| Compound | Theory | Remark | Result |
|---|---|---|---|
| Im-3m Na(110) on Pm-3m YB6(110), fit 4 | r²SCAN+rVV10 | - | work of separation 1.88 J/m²; shortest distance across 2.69 Å; contact potential -2.55 eV |
| cubic SrF₂ (111)/cubic BeSe (110) | r²SCAN+rVV10 | - | work of separation 0.92 J/m²; shortest distance across 1.53 Å; interface dipole -1.87 eV |
| orthorhombic GaO₂H (100)/half-Heusler YPtSb (100) | r²SCAN+rVV10 | - | work of separation 1.13 J/m²; shortest distance across 2.32 Å; interface dipole -0.15 eV |
| P63/mmc MoSe2(0001) on P63/mmc WSe2(0001) | r²SCAN+rVV10 | - | work of separation 0.384 J/m²; shortest distance across 3.70 Å; interface dipole 0.0948 eV |
| Pnma Cd2GeAs4(100) on R-3m Bi2GeTe4(0001) | r²SCAN+rVV10 | - | work of separation 0.32 J/m²; shortest distance across 2.73 Å |
| rhombohedral Y₂C (10-14)/tetragonal BaNb₇O₉ (001) | r²SCAN+rVV10 | - | work of separation 1.84 J/m²; shortest distance across 2.25 Å; contact potential -0.140 eV |
| cubic GaP (110)/monoclinic Ga₂Se₃ (010) | r²SCAN+rVV10 | - | work of separation 1.38 J/m²; shortest distance across 2.32 Å; interface dipole 0.527 eV |
| WC-type MoP (10-10)/zircon-type GdVO₄ (110) | r²SCAN+rVV10 | this method failed a lab check: work of separation | work of separation 0.58 J/m² |
| cubic TiC (100)/cubic FeSi (100) | r²SCAN+rVV10 | this method failed a lab check: work of separation | work of separation 3.91 J/m² |
| bcc Nb (110)/monoclinic YNbO₄ (010) | r²SCAN+rVV10 | this method failed a lab check: work of separation | work of separation 1.88 J/m² |
| interface between Pd (111) and BeAl₂O₄ (101) | r²SCAN+rVV10 | this method failed a lab check: a work of adhesion's change between two substrates | work of separation 1.17 J/m²; work of adhesion (at most twice the metal's surface energy) 1.17 J/m²; contact angle 112 degrees |
| double-layer Mg₂Ga₂S₅ | r²SCAN+rVV10 | this method failed a lab check: work of separation | work of separation 0.258 J/m² |
| rhombohedral Bi (0001)/anti-ThCr2Si2-type Gd₂BiO₂ (103) | r²SCAN+rVV10 | - | work of separation 0.601 J/m²; shortest distance across 3.21 Å; contact potential 0.281 eV |
| rhombohedral Pt₂Te₃ (0001)/orthorhombic NiSi (001) | r²SCAN+rVV10 | - | work of separation 0.94 J/m²; shortest distance across 2.55 Å; contact potential 0.01 eV |
| Im-3m Mo(110) on Fd-3m LiGa(110), fit 2 | r²SCAN+rVV10 | - | work of separation 3.35 J/m²; shortest distance across 2.64 Å; contact potential 0.756 eV |
| P6/mmm NbAu2(11-20) on P63/mmc La(0001) | r²SCAN+rVV10 | - | work of separation 2.98 J/m²; shortest distance across 2.90 Å; contact potential 1.84 eV |
| P6/mmm La10Si8O3(10-10) on P21/c SrNb2O6(101) | r²SCAN+rVV10 | this method failed a lab check: work of separation | work of separation 1.27 J/m² |
| cubic Mo₃Si (100)/rhombohedral CaMgC₂O₆ (10-14) | r²SCAN+rVV10 | this method failed a lab check: work of separation | work of separation 0.789 J/m² |
| P-421c Pd4S(100) on Pm-3m NbIr3(110) | r²SCAN+rVV10 | - | work of separation 4.45 J/m²; shortest distance across 2.54 Å; contact potential 0.93 eV |
| double-layer ThTe₃ | r²SCAN+rVV10 | this method failed a lab check: work of separation | work of separation 0.29 J/m² |
| orthorhombic Sr₂Si (010)/rhombohedral Al₂O₃ (0001), coincidence cell 2 | r²SCAN+rVV10 | - | work of separation 2.18 J/m²; shortest distance across 2.34 Å; interface dipole 1.53 eV |
| tetragonal ZrSiS (001)/413 MAX phase AlTi₄N₃ (0001) | r²SCAN+rVV10 | - | work of separation 3.16 J/m²; shortest distance across 2.43 Å; contact potential -0.01 eV |
| fcc Au (100)/cubic Li₂AgSb (100) | r²SCAN+rVV10 | this method failed a lab check: work of separation | work of separation 1.86 J/m² |
| trigonal PtSe₂ (0001)/rhombohedral LiCoO₂ (0001) | r²SCAN+rVV10 | this method failed a lab check: work of separation | work of separation 0.544 J/m² |
| tetragonal MoO₂ (100)/cubic K₂Se (111) | r²SCAN+rVV10 | this method failed a lab check: work of separation | work of separation 0.48 J/m² |
| 4H-CdBr₂ (0001) [4H polytype]/hexagonal CdS (10-10) | r²SCAN+rVV10 | - | work of separation 0.25 J/m²; shortest distance across 3.27 Å; interface dipole -0.58 eV |
| Fm-3m TbAs(100) on P63/mmc LiNbO2(0001) | r²SCAN+rVV10 | this method failed a lab check: work of separation | work of separation 0.86 J/m² |
| hexagonal TlInS₂ (0001)/hexagonal BN (0001) | r²SCAN+rVV10 | - | work of separation 0.204 J/m²; shortest distance across 3.51 Å; interface dipole 0.250 eV |
| cubic CdTe (110)/cubic ScPtSb (110) | r²SCAN+rVV10 | - | work of separation 1.40 J/m²; shortest distance across 2.78 Å; interface dipole -0.18 eV |
| Pa-3 RuTe2(100) on P63/mmc MnTe(10-10) | r²SCAN+rVV10 | - | work of separation 0.89 J/m²; shortest distance across 2.72 Å; interface dipole -0.42 eV |
| tetragonal LaCuOSe (100)/orthorhombic LaAsTe (001) | r²SCAN+rVV10 | - | work of separation 1.02 J/m²; shortest distance across 2.27 Å; interface dipole -0.66 eV |
| monoclinic ScAl₃N₄ (010) [wurtzite (11-20)]/cubic CdS (110) | r²SCAN+rVV10 | - | work of separation 0.99 J/m²; shortest distance across 2.23 Å; interface dipole -0.99 eV |